HSE06 predicts that RuGa2 [P4/mmm] has a unit-cell volume of 50.02 Å³, a number of atoms in the cell of 3 and a volume per atom of 16.67 Å³.
r2SCAN predicts that CuRuO3 [P-1] has a volume of the unit cell (Z = 2) of 108.4 Å³ and a volume per atom of 10.84 Å³.